DFT results

Sc6MnZn5 (space group Immm) | r2SCAN | volume of the conventional unit cell (Z = 2) 448.8 Å³ | volume per atom 18.70 Å³
HfSe5 (space group Cmcm) | rVV10 | volume of the conventional unit cell 644.5 Å³ | number of formula units Z 4 | volume per atom 26.85 Å³
LuTaO4 (lutetium orthotantalate) (space group P-4m2) | SevenNet-l3i5+D3(BJ) (machine-learned potential) | volume of the unit cell 65.47 Å³ | number of atoms in the cell 6 | volume per atom 10.91 Å³
Tl3InGa2C3 (space group P-62m) | MACE-MPA-0 (machine-learned potential) (remark: doubtful: it relaxed to a cell whose proportions differ from the given one's by over 8%) | unit cell volume 178.9 Å³ | number of formula units Z 1
wolframite-type scandium orthotantalate | PBE0 | conventional cell volume (12 atoms) 139.3 Å³
MgBeGeO4 (space group I-4) | r2SCAN | volume of the conventional unit cell (14 atoms) 152.0 Å³ | volume per atom 10.86 Å³
Sn2GeSi5 (space group Cm) | r2SCAN | unit cell volume (16 atoms) 379.9 Å³
Sr2MgAg2 (space group C2/c) | r2SCAN | volume of the unit cell 588.6 Å³ | number of formula units Z 4
C6H4Br2O2Te (space group Pc) | r2SCAN+D3(BJ) | unit cell volume 435.1 Å³ | number of formula units Z 2
PbSiAs2 (space group I-42d) | PBEsol | cell volume V (Z = 4) 387.0 Å³ | volume per atom 24.18 Å³
Zr6WPd (space group I4/mmm) | r2SCAN | unit cell volume 333.4 Å³ | number of atoms in the cell 16
WPt7 (space group Fm-3m) | MACE-MPA-0 (machine-learned potential) | volume of the unit cell 500.9 Å³ | number of atoms in the cell 32
Pd4Ag3Hg (space group Cmcm) | r2SCAN | conventional cell volume (Z = 4) 523.5 Å³ | volume per atom 16.36 Å³
InSe (indium(II) selenide) (space group Cmcm) | HSE06+D3 | unit-cell volume 484.6 Å³ | number of atoms in the cell 16 | volume per atom 30.29 Å³
RuIrPd (space group P3m1) | r2SCAN | volume of the unit cell (Z = 2) 85.09 Å³ | volume per atom 14.18 Å³
zircon-type yttrium vanadate | r2SCANh | volume of the conventional unit cell (24 atoms) 317.0 Å³
Na2LiI3Br6 (space group C2/m) | PET-OMat-S (machine-learned potential) | unit cell volume 891.2 Å³ | number of formula units Z 2
CaLa2Pd4Ga2 (space group C2/m) | r2SCAN | conventional cell volume (Z = 2) 395.8 Å³ | volume per atom 21.99 Å³
HfO2 (hafnium dioxide) (space group Pbcn) | MACE-MPA-0 (machine-learned potential) | cell volume V 149.2 Å³ | number of formula units Z 4
β-barium fluorozirconate | PBEsol | volume of the conventional unit cell 474.0 Å³ | number of atoms in the cell 32
2H-tantalum disulphide | r2SCAN+D3(BJ)-ATM | cell volume V (Z = 2) 118.6 Å³ | volume per atom 19.77 Å³
C40 niobium disilicide | r2SCAN | cell volume 131.0 Å³ | number of formula units Z 3
In4MnPd5 (space group P4/mmm) | r2SCAN (remark: not the ground state) | unit-cell volume (10 atoms) 169.6 Å³
HfCl (hafnium(I) chloride) (space group Fm-3m) | r2SCAN | conventional cell volume 141.3 Å³ | number of formula units Z 4
LaMoN3 (space group R3c) | r2SCAN | volume of the unit cell (hexagonal axes) 393.6 Å³ | number of formula units Z 6
calcite-type aluminium orthoborate | HSE06 | unit cell volume (hexagonal axes) 236.8 Å³ | number of atoms in the cell 30 | volume per atom 7.895 Å³
K2NiF4-type Sr2HfO4 | SevenNet-0 (machine-learned potential) | cell volume V (14 atoms) 217.7 Å³
Rb2HfClBr5 (space group I4mm) | WC | unit cell volume (Z = 2) 589.2 Å³ | volume per atom 32.73 Å³
CaPdAl4 (space group Cmcm) | r2SCAN | unit cell volume 447.9 Å³ | number of formula units Z 4
Cu2Mn2AsBi (space group P4mm) | SevenNet-l3i5 (machine-learned potential) | unit-cell volume (Z = 1) 100.6 Å³
RbMgHfF7 (space group Cmcm) | r2SCAN | unit cell volume (Z = 4) 562.8 Å³
Hg2SeS (space group P-4m2) | PET-OMAD-S (machine-learned potential) | volume of the conventional unit cell (4 atoms) 108.1 Å³